Computed values

formula	symmetry	case	functional	result
GaScSr2Li2N4	P21, monoclinic	-	HSE	calculated minimum direct energy gap 3.41 eV; bandgap calculated with spin–orbit coupling (SOC) 3.21 eV
Hf2CrIn	P4/mmm	-	GGA-PBEsol	B0 129 GPa
K8As2Te	Immm	-	r2SCAN+rVV10 shifted to the HSE06 gap	long-wavelength limit of the optical refractive index n∞ 2.34; ε∞ 5.47; refractive index at 589 nm 2.68; birefringence Δn at long wavelengths 0.038; birefringence at 589 nm 0.287; direct optical absorption onset E_onset at 1 μm⁻¹ 1.32 eV
CsCl-type GaRh	-	n-type conduction	HSE06+SOC	Seebeck coefficient at 900 K and a carrier concentration of 1e+18 cm⁻³ -9 μV/K; Seebeck coefficient at 900 K and a carrier concentration of 1e+19 cm⁻³ -9 μV/K; Seebeck coefficient at 900 K and a carrier concentration of 1e+20 cm⁻³ -9 μV/K; Seebeck coefficient at 900 K and a carrier concentration of 1e+21 cm⁻³ -10 μV/K